Calculations on KBeCrO3 in P2_1/m, monoclinic with r2SCAN+U yield a VB1–VB2 splitting in the spin channel of the VBM of 0.01 eV.